First-principles data

## GaAl₂N₃ (Cm), valence-band holes
r²SCAN+SOC results
S (300 K, doping 1e+18 cm⁻³): 652 uV/K
S (300 K, doping 1e+19 cm⁻³): 455 uV/K
S (300 K, doping 1e+20 cm⁻³): 264 uV/K
S (300 K, doping 1e+21 cm⁻³): 111 uV/K

## Ba₂Eu₂Sb₂O (I4/mmm)
r²SCAN+rVV10 results
solar absorptance α_s (opaque): 71 %
visible light transmittance of a 10 nm film: 50 %
hyperbolic window width: 0.00 eV
interband ε_2 averaged over 800–2500 nm: 5.7